Simulation summary

- hexagonal AuInTe2 [P-6m2]: PBE+D3(BJ) volume of the unit cell 403.7 Å³, number of atoms in the cell 12
- tetragonal Ba2Cu3O4Cl2 [I4/mmm]: RPBE volume of the conventional unit cell (22 atoms) 469.0 Å³
- orthorhombic La3Ir2Cu2Si4 [Immm]: DFT (r2SCAN) volume of the unit cell 427.2 Å³, number of formula units Z 2, volume per atom 19.42 Å³
- monoclinic CdOI2 [P2_1/c]: r2SCAN+rVV10 cell volume V 1357 Å³, number of atoms in the cell 48
- tetragonal ordered Sn0.125Ge0.75Si0.125 [I-42m]: HSEsol cell volume (16 atoms) 371.8 Å³, volume per atom 23.24 Å³
- antiperovskite Sc3InN [Pm-3m]: DFT-PBE unit cell volume (Z = 1) 89.44 Å³
- monoclinic Cu2ZnGeTe2S2 [C2]: hybrid DFT (HSE06) volume of the unit cell (Z = 2) 368.5 Å³
- cubic ZrPtGe [F-43m]: PET-OMat-S (machine-learned potential) cell volume (Z = 4) 238.9 Å³